DFT results

We ran rev-vdW-DF2 on neutral titanium on the tin site (Ti_Sn) in TiAu2Sn (P4/mmm, tetragonal) (32-atom cell) and found that its electronic DOS in a window of about ±0.4 eV centered on the Fermi energy is 0.808 states/eV per atom. We ran r2SCAN on Ti17O47 (P2/m) and found that its electronic DOS in a window of about ±0.4 eV centered on the Fermi energy is 0.342 states/eV per atom, its near-EF spin polarization is -99.30 % and its maximum atom-resolved spin moment is 0.905 μ_B. We ran WC on a neutral antimony monovacancy (V_Sb) (site 5 of 6) in In7AsSb6 (R3m, rhombohedral) (42-atom cell) and found that its electronic DOS in a window of about ±0.4 eV centered on the Fermi energy is 0.157 states/eV per atom. When NbSeS (P3m1, trigonal) is calculated with r²SCAN+D3(BJ), the electronic DOS in a window of about ±0.4 eV centered on the Fermi energy is 0.525 states/eV per atom and the configurational energy relative to the ordered P-3m1 structure containing 25% unlike pairs is -0.499 meV atom⁻¹. We ran SCAN on a neutral P-on-As antisite (site 1 of 3) in InAl5P3As3 (P3m1) (36-atom cell) and found that its electronic DOS in a window of about ±0.4 eV centered on the Fermi energy is 0.213 states/eV per atom. We ran PBEsol on FeCo2Ni2Pt (Amm2, orthorhombic) (1 + 1 superlattice) and found that its electronic DOS in a window of about ±0.4 eV centered on the Fermi energy is 1.091 states/eV per atom, its near-EF spin polarization is -38.70 % and its maximum atom-resolved spin moment is 2.649 μ_B. When Y2Pt4CuGe3 (P-4m2) is calculated with r2SCAN, the electronic DOS in a window of about ±0.4 eV centered on the Fermi energy is 0.498 states/eV per atom. We ran rev-vdW-DF2 on C6H12AgN2O8 (P-1, triclinic) (remark: doubtful: the average over energy may be far from the value at the Fermi level itself, and can even change the other way) and found that its electronic DOS in a window of about ±0.4 eV centered on the Fermi energy is 0.097 states/eV per atom. When palladium replacing hafnium (Pd_Hf) in AlB2-type HfB2 (1 in 8) is calculated with PBEsol, the electronic DOS in a window of about ±0.4 eV centered on the Fermi energy is 0.167 states/eV per atom. When Sc4Fe4Si3Ge (Pm, monoclinic) is calculated with r2SCAN (remark: doubtful: a missing or small moment may come from starting with too little spin, or none), the electronic DOS in a window of about ±0.4 eV centered on the Fermi energy is 0.972 states/eV per atom. We ran LDA on Ba2Ir2Al7Tl (P2/m) (remark: doubtful) and found that its electronic DOS in a window of about ±0.4 eV centered on the Fermi energy is 0.349 states/eV per atom. We ran r2SCAN on neutral scandium on the cobalt site (Sc_Co) in Sc5Co2Te (Fmmm, orthorhombic) (32-atom cell) and found that its electronic DOS in a window of about ±0.4 eV centered on the Fermi energy is 0.851 states/eV per atom. We ran LDA on Mg3WAs3 (Cmcm, orthorhombic) and found that its electronic DOS in a window of about ±0.4 eV centered on the Fermi energy is 0.409 states/eV per atom. We ran r²SCAN+rVV10 on MgCd2Y3Au2Ag (Amm2, orthorhombic) (Amm2 order with 67% unlike pairs) and found that its electronic DOS in a window of about ±0.4 eV centered on the Fermi energy is 0.627 states/eV per atom. When a neutral W vacancy (next to 6 Nb and 2 W) in Nb3W5 (Im-3m) (32-atom cell) is calculated with r2SCAN, the electronic DOS in a window of about ±0.4 eV centered on the Fermi energy is 0.615 states/eV per atom. We ran optPBE-vdW on platinum replacing nickel (Pt_Ni) (next to 3 Ge) in La2Ni2GeSi (P-6m2, hexagonal) (1 in 8) and found that its electronic DOS in a window of about ±0.4 eV centered on the Fermi energy is 0.915 states/eV per atom. We ran r²SCAN-L on Ta5NbC6 (P-3m1, trigonal) and found that its electronic DOS in a window of about ±0.4 eV centered on the Fermi energy is 0.308 states/eV per atom. When nitrogen replacing oxygen (N_O) (site 2 of 3) in Sr3Cu2O5 (Immm, orthorhombic) (1 in 25) is calculated with LDA, the electronic DOS in a window of about ±0.4 eV centered on the Fermi energy is 0.266 states/eV per atom. When AlTaSe3S (C2/m, monoclinic) is calculated with rev-vdW-DF2, the electronic DOS in a window of about ±0.4 eV centered on the Fermi energy is 0.205 states/eV per atom. We ran GFN1-xTB (tight binding) on Ti2O3 (Immm) and found that its electronic DOS in a window of about ±0.4 eV centered on the Fermi energy is 1.380 states/eV per atom. We ran LDA on a neutral tantalum monovacancy (V_Ta) in Ta2Fe3Sn (P63/mmc, hexagonal) (36-atom cell) and found that its electronic DOS in a window of about ±0.4 eV centered on the Fermi energy is 0.970 states/eV per atom, its near-EF spin polarization is 5.54 %, its total spin moment per cell is 29.1 μ_B and its maximum atom-resolved spin moment is 1.763 μ_B. When a neutral oxygen interstitial (O_i) in WCu4 (Pm, monoclinic) (30-atom cell) is calculated with r²SCAN+D3(BJ)-ATM, the electronic DOS in a window of about ±0.4 eV centered on the Fermi energy is 0.476 states/eV per atom. When ZrIrAs (P4/nmm, tetragonal) is calculated with mTASK, the electronic DOS in a window of about ±0.4 eV centered on the Fermi energy is 0.460 states/eV per atom. When Mn2CoIrPt4 (P4/mmm, tetragonal) (2 + 2 superlattice) is calculated with HSE06 (remark: not the ground state), the electronic DOS in a window of about ±0.4 eV centered on the Fermi energy is 0.421 states/eV per atom, the near-EF spin polarization is -4.88 % and the maximum atom-resolved spin moment is 4.219 μ_B.